DFT results

Q: What does PBE+D3 give for wurtzite ZnSe in P6_3mc, #186?
A: The conventional cell volume (4 atoms) is 91.61 Å³.

Task: estimate the PET-OMat-S (machine-learned potential) result for CoCr2O4 in F-43m.
Answer: conventional cell volume (Z = 8) 611.1 Å³ and volume per atom 10.91 Å³